Simulation summary

At the an independent-particle absorption spectrum (r2SCAN+rVV10, shifted to HSE06's gap) level, Sb₂As₂Se₅I₂ (No. 5) (gap: HSE06, wavelength: 589, thickness: 500) shows a computed blueshift of the optical absorption onset from the electronic band gap of 0.22 eV, a spread of the absorption onset energy E_onset between polarisations of 0.40 eV, an α at λ = 589 nm of 2.59 per μm, a photovoltaic efficiency limit for an absorber thickness of 500 nm of 22.4 %, an optical constant n at 589 nm of 3.84 and a birefringence Δn at 589 nm of 0.690.